| crystal | symmetry | theory | remark | total magnetic moment [μB/formula unit] |
|---|---|---|---|---|
| Fe5Ge2Te2 | P-3m1 | r2SCAN | the magnetic order is undecided | 11.40 |
| tetragonal RhPtNi₂ | #119 | optB88-vdW | - | 1.37 |
| orthorhombic Ba₆Zn₂MnHfMo₂O₁₈ | #71 | r2SCAN | - | 0.00 |
| K3BS3 | R3m | r2SCAN | - | 0.00 |
| tetragonal Pb₄MnS₅ | #79 | r²SCAN+rVV10 | - | 0.00 |
| cubic LaFe₄Sb₁₂ | #204 | rev-vdW-DF2 | - | 0.92 |
| monoclinic WCoB | #12 | r2SCAN | - | 0.00 |
| tetragonal RhNi₂Sn | #123 | r²SCAN+rVV10 | another spin order may be lower | 1.02 |
| orthorhombic Rb₄MnFe₃F₁₂ | #65 | r2SCAN | another spin order may be lower | 17.0 |
| monoclinic Ag₂CdSiTe₃S | #8 | r²SCAN+rVV10 | - | 0.00 |
| monoclinic HfMoRh₂Ge₂ | #11 | r2SCAN | - | 0.37 |
| rhombohedral ScBi₂FeO₆ | #146 | PBE | another spin order may be lower | 5.0 |
| tetragonal CrFe₃As₄ | #111 | r2SCAN | the magnetic order is undecided | 6.0 |
| tetragonal BaGa₄As₄O₁₃ | #82 | r2SCAN | - | 0.00 |
| trigonal BaSi(PO₄)N | #154 | r²SCAN+rVV10 | - | 0.00 |
| HfMo4C5 | P63/mmc | r2SCAN | - | 0.00 |
| K2Ag2GeS4 | Fddd | r²SCAN+rVV10 | - | 0.00 |
| orthorhombic TbBiTe₃ | #70 | r²SCAN+rVV10 | 4f moments left out | 0.00 |
| orthorhombic CaAu | #63 | r2SCAN | - | 0.00 |
| tetragonal Ni₂Co₃ | #139 | MVS | another spin order may be lower | 6.91 |
| alpha-CoSO₄ | - | r2SCAN | other calculations of this phase find no net moment | 3.0 |
| hexagonal ScTi | #187 | r²SCAN+rVV10 | - | 0.00 |
| tetragonal CsNi₃Ag₅ | #129 | r2SCAN | the magnetic order is undecided | 2.10 |
| orthorhombic MnPtTe₂ | #44 | PBE | another spin order may be lower | 3.55 |